We ran r2SCAN+rVV10 with HSE06 band edges on the cubic Li2Te(110)/c-BN(110) heterojunction and found that its band offset VBM(Li2Te) − VBM(BN) is 3.34 eV and its band offset CBM(Li2Te) − CBM(BN) is 0.47 eV.
When Pn-3m SiC2N4(110) on F-43m BeS(110) is calculated with r2SCAN+rVV10 with HSE06 band edges, the band offset VBM(SiC2N4) − VBM(BeS) is -0.187 eV and the band offset CBM(SiC2N4) − CBM(BeS) is 1.30 eV.
When the cubic Cu3VS4(110)/cubic Gd2O3(110) heterojunction is calculated with r2SCAN+rVV10 with HSE06 band edges (remark: 4f levels left out), the band offset VBM(Cu3VS4) − VBM(Gd2O3) is 1.82 eV and the band offset CBM(Cu3VS4) − CBM(Gd2O3) is -1.57 eV.
When P-43m Cu3NbS4(100) on Cmcm Gd3NbO7(010) is calculated with r2SCAN+rVV10 with HSE06 band edges (remark: 4f levels left out), the band offset VBM(Cu3NbS4) − VBM(Gd3NbO7) is 1.81 eV and the band offset CBM(Cu3NbS4) − CBM(Gd3NbO7) is 0.127 eV.
When the hexagonal CuScO2(11-20)/tetragonal Bi2OS2(001) heterojunction is calculated with r2SCAN+rVV10 with HSE06 band edges, the band offset VBM(CuScO2) − VBM(Bi2OS2) is -0.219 eV and the band offset CBM(CuScO2) − CBM(Bi2OS2) is 2.49 eV.
We ran r2SCAN+rVV10 with HSE06 band edges on the orthorhombic Rb2PtS2(011)/tetragonal AlGaAs2(100) [zincblende (110)] heterojunction and found that its band offset VBM(Rb2PtS2) − VBM(AlGaAs2) is 0.985 eV and its band offset CBM(Rb2PtS2) − CBM(AlGaAs2) is 1.65 eV.
When the rhombohedral Sr2NBr(0001)/orthorhombic Ta3N5(001) heterojunction is calculated with r2SCAN+rVV10 with HSE06 band edges, the band offset VBM(Sr2NBr) − VBM(Ta3N5) is -0.676 eV and the band offset CBM(Sr2NBr) − CBM(Ta3N5) is -0.0329 eV.
We ran r2SCAN+rVV10 with HSE06 band edges on Fm-3m RbCl(100) on I4/mmm Ba4As2O(001) and found that its band offset VBM(RbCl) − VBM(Ba4As2O) is -4.13 eV and its band offset CBM(RbCl) − CBM(Ba4As2O) is 1.03 eV.
When the tetragonal AlInP2(100) [zincblende (110)]/orthorhombic TaVO5(100) heterojunction is calculated with r2SCAN+rVV10 with HSE06 band edges, the band offset VBM(AlInP2) − VBM(TaVO5) is 3.01 eV and the band offset CBM(AlInP2) − CBM(TaVO5) is 1.70 eV.
When the cubic KCl(110)/orthorhombic GeSe(001) heterojunction is calculated with r2SCAN+rVV10 with HSE06 band edges, the band offset VBM(KCl) − VBM(GeSe) is -3.06 eV and the band offset CBM(KCl) − CBM(GeSe) is 2.20 eV.
We ran r2SCAN+rVV10 with HSE06 band edges on the rhombohedral SrNiF6(10-10)/cubic KBr(110) heterojunction and found that its band offset VBM(SrNiF6) − VBM(KBr) is -3.15 eV and its band offset CBM(SrNiF6) − CBM(KBr) is -4.83 eV.
We ran r2SCAN+rVV10 with HSE06 band edges on the fergusonite GdNbO4(010)/X1-La2SiO5(100) heterojunction (remark: 4f levels left out) and found that its band offset VBM(GdNbO4) − VBM(La2SiO5) is -0.690 eV and its band offset CBM(GdNbO4) − CBM(La2SiO5) is -1.75 eV.